Computed values

Formula	Symmetry	Functional	ΔEf [eV per atom]
SrPd2Ga3	Cmcm	DFT (r2SCAN)	-0.68